Simulation summary

crystal	space group	theory	remark	result
barium niobium fluoride (BaNbF6)	P-1	r2SCAN shifted to the HSE06 gap	-	calculated onset above band gap 1.43 eV; onset of direct absorption at 10 per μm 7.72 eV; direct absorption at 589 nm 0.00 per μm; efficiency of an ideal solar cell 0.5 μm thick by direct absorption 2.7 %
C9H11N3O2S	P-1	r2SCAN+rVV10 shifted to the HSE06 gap	-	calculated onset above band gap 0.14 eV; onset of direct absorption at 10 per μm 3.09 eV; direct absorption at 589 nm 0.00 per μm; efficiency of an ideal solar cell 0.5 μm thick by direct absorption 4.9 %
cinnabar HgTe	-	r2SCAN+rVV10 shifted to the HSE06 gap	-	calculated onset above band gap 0.25 eV; onset of direct absorption at 10 per μm 2.12 eV; direct absorption at 589 nm 8.4 per μm; efficiency of an ideal solar cell 0.5 μm thick by direct absorption 23.2 %
Ca2AcPaSb4	P2/m	r2SCAN shifted to the HSE06 gap + SOC	-	calculated onset above band gap 0.11 eV; onset of direct absorption at 10 per μm 1.06 eV; direct absorption at 589 nm 38 per μm; efficiency of an ideal solar cell 0.5 μm thick by direct absorption 7.1 %
Bi2InO4Br	P4/mmm	r2SCAN shifted to the HSE06 gap	-	calculated onset above band gap 0.69 eV; onset of direct absorption at 10 per μm 4.37 eV; direct absorption at 589 nm 0.00 per μm; efficiency of an ideal solar cell 0.5 μm thick by direct absorption 2.1 %
PbAc2Br2	R-3m	r2SCAN shifted to the HSE06 gap + SOC	-	calculated onset above band gap 0.40 eV; onset of direct absorption at 10 per μm 0.93 eV; direct absorption at 589 nm 17 per μm; efficiency of an ideal solar cell 0.5 μm thick by direct absorption 7.2 %
gold indium aluminum telluride (Au2InAlTe4)	I-4	r2SCAN+rVV10 shifted to the HSE06 gap	-	calculated onset above band gap 0.10 eV; onset of direct absorption at 10 per μm 1.81 eV; direct absorption at 589 nm 28 per μm; efficiency of an ideal solar cell 0.5 μm thick by direct absorption 19.0 %
Ba7Ta3O15	P1	r2SCAN shifted to the HSE06 gap	-	calculated onset above band gap 0.05 eV; onset of direct absorption at 10 per μm 6.31 eV; direct absorption at 589 nm 0.00 per μm; efficiency of an ideal solar cell 0.5 μm thick by direct absorption 18.4 %
CoCr2SeS3	Imm2	r2SCAN shifted to the HSE06 gap	-	calculated onset above band gap 0.50 eV; onset of direct absorption at 10 per μm 1.98 eV; direct absorption at 589 nm 40 per μm; efficiency of an ideal solar cell 0.5 μm thick by direct absorption 17.5 %
strontium aluminum arsenide (Sr3AlAs3)	Cmce	r2SCAN+rVV10 shifted to the HSE06 gap	-	calculated onset above band gap 0.30 eV; onset of direct absorption at 10 per μm 2.37 eV; direct absorption at 589 nm 4.7 per μm; efficiency of an ideal solar cell 0.5 μm thick by direct absorption 21.3 %
Rb2PuI4Cl2	P-1	r2SCAN+rVV10 shifted to the HSE06 gap	-	calculated onset above band gap 0.24 eV; direct absorption at 589 nm 7.0 per μm; efficiency of an ideal solar cell 0.5 μm thick by direct absorption 24.5 %
zinc indium aluminum telluride (ZnInAlTe4)	I-4	r2SCAN shifted to the HSE06 gap + SOC	-	calculated onset above band gap 0.21 eV; onset of direct absorption at 10 per μm 2.54 eV; direct absorption at 589 nm 2.1 per μm; efficiency of an ideal solar cell 0.5 μm thick by direct absorption 23.3 %
BaYAuTeSe2	Cmcm	r2SCAN+rVV10 shifted to the HSE06 gap	-	calculated onset above band gap 0.24 eV; onset of direct absorption at 10 per μm 2.95 eV; direct absorption at 589 nm 1.2 per μm; efficiency of an ideal solar cell 0.5 μm thick by direct absorption 21.2 %
lithium manganese iron oxide (Li8Mn2Fe2O11)	P1	r2SCAN+U shifted to the HSE06 gap	-	calculated onset above band gap 0.12 eV; onset of direct absorption at 10 per μm 2.60 eV; direct absorption at 589 nm 0.00 per μm; efficiency of an ideal solar cell 0.5 μm thick by direct absorption 7.0 %
Tl3Bi2PuTe6	C2/m	r2SCAN+rVV10 shifted to the HSE06 gap	-	calculated onset above band gap 0.49 eV; onset of direct absorption at 10 per μm 2.04 eV; direct absorption at 589 nm 11 per μm; efficiency of an ideal solar cell 0.5 μm thick by direct absorption 20.9 %
CsRbGeBr4	I4mm	r2SCAN+rVV10 shifted to the HSE06 gap	-	calculated onset above band gap 0.00 eV; direct absorption at 589 nm 11 per μm; efficiency of an ideal solar cell 0.5 μm thick by direct absorption 30.0 %
Mn3O2F4	Pmn21	r2SCAN+U shifted to the HSE06 gap	-	calculated onset above band gap 0.03 eV; onset of direct absorption at 10 per μm 1.45 eV; direct absorption at 589 nm 19 per μm; efficiency of an ideal solar cell 0.5 μm thick by direct absorption 31.9 %
TlCoNbS3	P21/m	r2SCAN shifted to the HSE06 gap	-	calculated onset above band gap 0.14 eV; onset of direct absorption at 10 per μm 1.06 eV; direct absorption at 589 nm 19 per μm; efficiency of an ideal solar cell 0.5 μm thick by direct absorption 25.7 %
strontium holmium sulfide (SrHo2S4)	Pnma	r2SCAN shifted to the HSE06 gap	4f levels left out	calculated onset above band gap 0.78 eV; onset of direct absorption at 10 per μm 4.06 eV; direct absorption at 589 nm 0.00 per μm; efficiency of an ideal solar cell 0.5 μm thick by direct absorption 1.8 %
platinum bromide (PtBr)	R-3m	r2SCAN+rVV10 shifted to the HSE06 gap	-	calculated onset above band gap 0.31 eV; onset of direct absorption at 10 per μm 1.71 eV; direct absorption at 589 nm 49 per μm; efficiency of an ideal solar cell 0.5 μm thick by direct absorption 23.6 %
thallium copper protactinium selenide (TlCuPaSe3)	Cmcm	r2SCAN+rVV10 shifted to the HSE06 gap	-	calculated onset above band gap 0.14 eV; onset of direct absorption at 10 per μm 3.84 eV; direct absorption at 589 nm 0.00 per μm; efficiency of an ideal solar cell 0.5 μm thick by direct absorption 14.8 %
potassium copper silver antimonide (K4CuAgSb2)	C2/m	r2SCAN+rVV10 shifted to the HSE06 gap	-	calculated onset above band gap 0.48 eV; onset of direct absorption at 10 per μm 2.41 eV; direct absorption at 589 nm 0.45 per μm; efficiency of an ideal solar cell 0.5 μm thick by direct absorption 15.2 %
Li2EuSiS4	I-42m	r2SCAN shifted to the HSE06 gap	-	calculated onset above band gap 0.24 eV; onset of direct absorption at 10 per μm 3.45 eV; direct absorption at 589 nm 0.00 per μm; efficiency of an ideal solar cell 0.5 μm thick by direct absorption 6.7 %
Mo3O4(PO4)3	P-1	r2SCAN+U shifted to the HSE06 gap	-	calculated onset above band gap 0.03 eV; onset of direct absorption at 10 per μm 3.53 eV; direct absorption at 589 nm 0.15 per μm; efficiency of an ideal solar cell 0.5 μm thick by direct absorption 18.7 %
HfP2Se6	R3	r2SCAN+rVV10 shifted to the HSE06 gap	-	calculated onset above band gap 0.04 eV; onset of direct absorption at 10 per μm 2.82 eV; direct absorption at 589 nm 0.00 per μm; efficiency of an ideal solar cell 0.5 μm thick by direct absorption 13.0 %
rubidium actinium bismuth selenide (Rb2AcBiSe4)	P2/m	r2SCAN shifted to the HSE06 gap + SOC	-	calculated onset above band gap 0.21 eV; onset of direct absorption at 10 per μm 2.42 eV; direct absorption at 589 nm 1.0 per μm; efficiency of an ideal solar cell 0.5 μm thick by direct absorption 18.2 %
Ba3CaLa2Cu6O13	Cm	r2SCAN shifted to the HSE06 gap	-	calculated onset above band gap 0.46 eV; onset of direct absorption at 10 per μm 2.89 eV; direct absorption at 589 nm 0.00 per μm; efficiency of an ideal solar cell 0.5 μm thick by direct absorption 12.4 %
Na3OsO4(OH)2	P21/m	r2SCAN shifted to the HSE06 gap	-	calculated onset above band gap 0.03 eV; onset of direct absorption at 10 per μm 2.29 eV; direct absorption at 589 nm 0.00 per μm; efficiency of an ideal solar cell 0.5 μm thick by direct absorption 13.3 %
Cs2RbAu3Bi2	R-3m	r2SCAN+rVV10 shifted to the HSE06 gap	-	calculated onset above band gap 0.37 eV; onset of direct absorption at 10 per μm 1.96 eV; direct absorption at 589 nm 21 per μm; efficiency of an ideal solar cell 0.5 μm thick by direct absorption 19.4 %
potassium actinium bismuth sulfide (K2AcBiS4)	P2/m	r2SCAN shifted to the HSE06 gap + SOC	-	calculated onset above band gap 0.21 eV; onset of direct absorption at 10 per μm 2.83 eV; direct absorption at 589 nm 0.00 per μm; efficiency of an ideal solar cell 0.5 μm thick by direct absorption 12.1 %
rubidium indium phosphide (Rb6InP3)	P1	r2SCAN+rVV10 shifted to the HSE06 gap	-	calculated onset above band gap 0.19 eV; onset of direct absorption at 10 per μm 2.16 eV; direct absorption at 589 nm 8.5 per μm; efficiency of an ideal solar cell 0.5 μm thick by direct absorption 27.3 %
Ba3GdTiS6	R-3c	r2SCAN+rVV10 shifted to the HSE06 gap	-	calculated onset above band gap 0.12 eV; onset of direct absorption at 10 per μm 2.81 eV; direct absorption at 589 nm 0.00 per μm; efficiency of an ideal solar cell 0.5 μm thick by direct absorption 15.8 %